* EuC2 (I4/mmm): SCAN+rVV10 calculated band gap 0.0 eV